Computed values

r2SCAN run on Th-Ni-Ir compound ThNi2Ir3 in P6/mmm, No. 191 finished: unit cell volume (Z = 1) = 96.06 Å³, volume per atom = 16.01 Å³
LDA run on hafnium vanadium iridium oxide (HfV2IrO8) in C2/m, No. 12 (remark: doubtful) finished: unit cell volume (24 atoms) = 245.8 Å³